the hexagonal rhenium diboride (0001) surface (P6₃/mmc, #194) (B-terminated, with B beneath and, on the other side, Re-terminated, with B beneath) was studied in r²SCAN, where its average surface energy of the two slab faces equals 4.71 J m⁻² and its average isotropic surface stress (positive = tensile) equals 4.1 N/m. Within r²SCAN, the Magnéli phase V₇O₁₃ (001) surface (terminated by half a plane of O, with O and 2 V beneath and, on the other side, terminated by half a plane of O, with O and V₂O beneath) is found to have an average surface energy of the two slab faces of 1.27 J m⁻² and an average isotropic surface stress (positive = tensile) of -0.3 N/m. Within r²SCAN+rVV10, the Cu₂ZnSnTeSe₃ (20-1) surface (Cm, #8) (Se-terminated, with 2 Cu beneath and, on the other side, ZnSe₂-terminated, with Sn beneath) is found to have an average surface energy of the two slab faces of 0.54 J m⁻² and an average isotropic surface stress (positive = tensile) of 0.9 N/m.